First-principles data

Within HSE06 + SOC, negative charge carriers (e⁻) in AlF6LiYb in P-31c, No. 163 is found to have a thermopower S with 1e+18 carriers/cm³ at 900 K of -562 μV/K, a thermopower S with 1e+19 carriers/cm³ at 900 K of -365 μV/K and a thermopower S with 1e+20 carriers/cm³ at 900 K of -180 μV/K.
Valence-band holes in O7Sr2Ta2 in Cmcm, No. 63 was studied in r²SCAN + SOC, where its thermopower S with 1e+18 carriers/cm³ at 900 K equals 813 μV/K, its thermopower S with 1e+19 carriers/cm³ at 900 K equals 615 μV/K, its thermopower S with 1e+20 carriers/cm³ at 900 K equals 417 μV/K and its thermopower S with 1e+21 carriers/cm³ at 900 K equals 224 μV/K.
Within HSE06 + SOC, negative charge carriers (e⁻) in tetragonal BaC2 is found to have a thermopower S with 1e+18 carriers/cm³ at 900 K of -623 μV/K, a thermopower S with 1e+19 carriers/cm³ at 900 K of -425 μV/K, a thermopower S with 1e+20 carriers/cm³ at 900 K of -233 μV/K and a thermopower S with 1e+21 carriers/cm³ at 900 K of -80 μV/K.
Within HSE06 + SOC, electrons in PbZrO4 in I41md is found to have a thermopower S with 1e+18 carriers/cm³ at 900 K of -485 μV/K, a thermopower S with 1e+19 carriers/cm³ at 900 K of -290 μV/K and a thermopower S with 1e+20 carriers/cm³ at 900 K of -120 μV/K.
Holes in ScH3 in Fm-3m was studied in HSE06 + SOC, where its thermopower S with 1e+18 carriers/cm³ at 900 K equals -17 μV/K, its thermopower S with 1e+19 carriers/cm³ at 900 K equals -17 μV/K, its thermopower S with 1e+20 carriers/cm³ at 900 K equals -16 μV/K and its thermopower S with 1e+21 carriers/cm³ at 900 K equals -4 μV/K.
Within r²SCAN + SOC, valence-band holes in kesterite BeCu2Se4Sn (remark: The undoped crystal's own electrons and holes change the coefficient by 10 μV/K or more up to 10¹⁸ per cm³ at 600 K and up to 10¹⁹ at 900 K, and the second set's often at heavier doping and lower temperature too. Those values, of which some even have their sign reversed, hang on the gap, and on giving electrons and holes the same relaxation time. r2SCAN usually makes a gap too narrow. HSE06 gives these bands a gap of 1.12 eV) is found to have a thermopower S with 1e+18 carriers/cm³ at 900 K of -141 μV/K, a thermopower S with 1e+19 carriers/cm³ at 900 K of 158 μV/K, a thermopower S with 1e+20 carriers/cm³ at 900 K of 342 μV/K and a thermopower S with 1e+21 carriers/cm³ at 900 K of 171 μV/K.
Valence-band holes in triclinic CaGe2O5 was studied in r²SCAN + SOC, where its thermopower S with 1e+18 carriers/cm³ at 900 K equals 808 μV/K, its thermopower S with 1e+19 carriers/cm³ at 900 K equals 609 μV/K, its thermopower S with 1e+20 carriers/cm³ at 900 K equals 411 μV/K and its thermopower S with 1e+21 carriers/cm³ at 900 K equals 211 μV/K.
Within r²SCAN + SOC, negative charge carriers (e⁻) in Cu2LaO2Te2Y in P4mm, No. 99 is found to have a thermopower S with 1e+18 carriers/cm³ at 900 K of -685 μV/K, a thermopower S with 1e+19 carriers/cm³ at 900 K of -490 μV/K, a thermopower S with 1e+20 carriers/cm³ at 900 K of -294 μV/K and a thermopower S with 1e+21 carriers/cm³ at 900 K of -123 μV/K.
Valence-band holes in NbP in I41md, No. 109 was studied in HSE06 + SOC, where its thermopower S with 1e+18 carriers/cm³ at 900 K equals -9 μV/K, its thermopower S with 1e+19 carriers/cm³ at 900 K equals -6 μV/K, its thermopower S with 1e+20 carriers/cm³ at 900 K equals 16 μV/K and its thermopower S with 1e+21 carriers/cm³ at 900 K equals 69 μV/K.
Negative charge carriers (e⁻) in AuSbTe in C2/c, No. 15 was studied in HSE06 + SOC, where its thermopower S with 1e+18 carriers/cm³ at 900 K equals -87 μV/K, its thermopower S with 1e+19 carriers/cm³ at 900 K equals -150 μV/K, its thermopower S with 1e+20 carriers/cm³ at 900 K equals -229 μV/K and its thermopower S with 1e+21 carriers/cm³ at 900 K equals -86 μV/K.
Within r²SCAN + SOC, valence-band holes in BiLaOS2 in P4/nmm, No. 129 (remark: The undoped crystal's own electrons and holes change the coefficient by 10 μV/K or more up to 10¹⁸ per cm³ at 600 K and up to 10¹⁹ at 900 K, and the second set's often at heavier doping and lower temperature too. Those values, of which some even have their sign reversed, hang on the gap, and on giving electrons and holes the same relaxation time. r2SCAN usually makes a gap too narrow. HSE06 gives these bands a gap of 0.68 eV) is found to have a thermopower S with 1e+18 carriers/cm³ at 900 K of -101 μV/K, a thermopower S with 1e+19 carriers/cm³ at 900 K of 129 μV/K, a thermopower S with 1e+20 carriers/cm³ at 900 K of 225 μV/K and a thermopower S with 1e+21 carriers/cm³ at 900 K of 100 μV/K.
Valence-band holes in HfO3Sr in P4/mbm, No. 127 was studied in r²SCAN + SOC, where its thermopower S with 1e+18 carriers/cm³ at 900 K equals 849 μV/K, its thermopower S with 1e+19 carriers/cm³ at 900 K equals 651 μV/K, its thermopower S with 1e+20 carriers/cm³ at 900 K equals 453 μV/K and its thermopower S with 1e+21 carriers/cm³ at 900 K equals 262 μV/K.
Within HSE06 + SOC, valence-band holes in chalcopyrite As2BeSn is found to have a thermopower S with 1e+18 carriers/cm³ at 900 K of 600 μV/K, a thermopower S with 1e+19 carriers/cm³ at 900 K of 405 μV/K, a thermopower S with 1e+20 carriers/cm³ at 900 K of 224 μV/K and a thermopower S with 1e+21 carriers/cm³ at 900 K of 95 μV/K.
Within HSE06 + SOC, valence-band holes in Ag3F8P in C222, No. 21 (remark: The holes are so heavy that they may hop rather than move in bands, which the calculation assumes) is found to have a thermopower S with 1e+18 carriers/cm³ at 900 K of 838 μV/K, a thermopower S with 1e+19 carriers/cm³ at 900 K of 640 μV/K, a thermopower S with 1e+20 carriers/cm³ at 900 K of 441 μV/K and a thermopower S with 1e+21 carriers/cm³ at 900 K of 241 μV/K.
Within HSE06 + SOC, valence-band holes in AgAu3S2 in R-3m, No. 166 is found to have a thermopower S with 1e+18 carriers/cm³ at 900 K of 749 μV/K, a thermopower S with 1e+19 carriers/cm³ at 900 K of 551 μV/K, a thermopower S with 1e+20 carriers/cm³ at 900 K of 360 μV/K and a thermopower S with 1e+21 carriers/cm³ at 900 K of 197 μV/K.
Negative charge carriers (e⁻) in C4IrSc3 in C2/m, No. 12 was studied in r²SCAN + SOC (remark: The undoped crystal's own electrons and holes change the coefficient by 10 μV/K or more up to 10²¹ per cm³ at 300 K, up to 10²¹ at 600 K and up to 10²¹ at 900 K, and the second set's often at heavier doping and lower temperature too. Those values, of which some even have their sign reversed, hang on the overlap, and on giving electrons and holes the same relaxation time. r2SCAN can close a real gap), where its thermopower S with 1e+18 carriers/cm³ at 900 K equals 18 μV/K, its thermopower S with 1e+19 carriers/cm³ at 900 K equals 18 μV/K, its thermopower S with 1e+20 carriers/cm³ at 900 K equals 16 μV/K and its thermopower S with 1e+21 carriers/cm³ at 900 K equals -7 μV/K.